Computed values

crystal	symmetry	theory	volume of the unit cell (18 atoms) [Å³]
Al₂GaCuRh₂Hf₃	Amm2, No. 38	DFT (r2SCAN)	296.6